Computed values

TmVO4 in I41/amd, holes
functional: r2SCAN + SOC
largest ratio of power factor to scattering time at 300 K: 13 ×10¹⁰ W/(m K² s)
largest ratio of power factor to scattering time at 600 K: 36 ×10¹⁰ W/(m K² s)
largest ratio of power factor to scattering time at 900 K: 51 ×10¹⁰ W/(m K² s)

BaS2C2N2 in C2/c, electrons
functional: r2SCAN + SOC
largest ratio of power factor to scattering time at 300 K: 19 ×10¹⁰ W/(m K² s)
largest ratio of power factor to scattering time at 600 K: 29 ×10¹⁰ W/(m K² s)
largest ratio of power factor to scattering time at 900 K: 36 ×10¹⁰ W/(m K² s)

ScBaS2F in P4/mmm, electrons
functional: r2SCAN + SOC
largest ratio of power factor to scattering time at 300 K: 4.8 ×10¹⁰ W/(m K² s)
largest ratio of power factor to scattering time at 600 K: 14 ×10¹⁰ W/(m K² s)
largest ratio of power factor to scattering time at 900 K: 25 ×10¹⁰ W/(m K² s)

V2CaK2O7 in P-1, holes
functional: HSE06 + SOC
remark: The holes are so heavy that they may hop rather than move in bands, which the calculation assumes
largest ratio of power factor to scattering time at 300 K: 5.0 ×10¹⁰ W/(m K² s)
largest ratio of power factor to scattering time at 600 K: 5.7 ×10¹⁰ W/(m K² s)
largest ratio of power factor to scattering time at 900 K: 5.5 ×10¹⁰ W/(m K² s)